Simulation summary

Er3Si5/Si(111), with interfacial Ir; r2SCAN with HSE06 band edges (remark: this method failed its lab check; 4f levels left out); n-SBH 0.18 eV; p-SBH 0.94 eV